First-principles data

Hf4Ru5Zn [P4/mmm] was studied in HSE06 hybrid DFT, where its electronic density of states near the Fermi level (within about 0.2 eV) equals 0.269 states/eV per atom, its VRH shear modulus G equals 113.4 GPa, its aggregate Young's modulus Y (VRH) equals 287.3 GPa, its C11 equals 403.6 GPa, its C12 equals 115.3 GPa and its C13 equals 104.2 GPa.

Within HSE06 hybrid DFT, a disordered solid solution of Te0.389Si2.611N4 [P63/m] (remark: The cell didn't keep the structure that is given, since its atoms moved up to 1.3 Å from their sites, so its values are those of a distorted form) is found to have a theoretical Eg^SOC of 2.19 eV.

Within r2SCAN meta-GGA, W4Mo3 [I4/mmm] is found to have a crystal density of 15.35 g cm⁻³, a ΔE vs. competing phases of 6 meV atom⁻¹, a cohesive energy of 6.97 eV/atom and a total DOS at the Fermi energy of 0.48 per eV per atom.

thallium difluorophosphate [Cmcm] was studied in r2SCAN+rVV10, where its magnitude of the O quadrupole coupling constant equals 4.57 MHz, its highest ν_NQR(O) equals 1.36 MHz, its Vzz at the F nucleus equals 17.3 ×10²¹ V/m² and its (Vxx − Vyy)/Vzz at the F site equals 0.03.

Within HSE06 hybrid DFT, the (01-11) surface of Zr2N2S [P-3m1] (ending in N over Zr, from the bulk band edges) is found to have a surface electron affinity (EA) of 4.04 eV.

Ag4Au8Si [Pmm2] was studied in r2SCAN meta-GGA, where its ΔHf equals -0.01 eV/atom.

Within r2SCAN meta-GGA, Hf4Ni15Sn [P4/mmm] is found to have an average interband dielectric loss factor ε″ over the 800–2500 nm band of 31.

Ca3Co2O6 [C2/c] was studied in r2SCAN+U, where its elastic modulus c11 equals 248 GPa, its elastic modulus c12 equals 76.6 GPa, its elastic modulus c13 equals 122 GPa, its elastic modulus c22 equals 234 GPa, its elastic modulus c23 equals 101 GPa and its elastic modulus c33 equals 214 GPa.

Tm3InN [Pm-3m] was studied in r2SCAN meta-GGA, where its Tm 5d partial density of states at the Fermi level per eV per Tm atom equals 0.58, its In 5s partial density of states at the Fermi level per eV per In atom equals 0.001, its In 5p partial density of states at the Fermi level per eV per In atom equals 0.011 and its N 2p partial density of states at the Fermi level per eV per N atom equals 0.030.

Within r2SCAN+U, Cr2Ti4O11 [P-1] is found to have a shear modulus of 110 GPa, a Young's modulus of 279 GPa, a Poisson ratio (ν) of 0.27, a crystal density of 4.46 g cm⁻³, a bulk modulus B of 198 GPa and an A^U of 0.52.

non-crystalline O-In-Ga-Zn (14.3 at.% In, 14.3 at.% Ga and 14.3 at.% Zn, balance O) was studied in r2SCAN+rVV10 (remark: a learned potential made the glass), where its harmonic specific heat at 500 K equals 0.503 J/g·K and its harmonic specific heat at 600 K equals 0.518 J/g·K.

Within r2SCAN meta-GGA, TiPdPtCu [F-43m] is found to have a theoretical Eg^SOC of 0.00 eV.